Calculated properties

Na2LiAlF6 (P21/c) | r²SCAN | C11 114 GPa | C12 36.8 GPa | C13 45.1 GPa | C22 114 GPa | C23 47.5 GPa | C33 107 GPa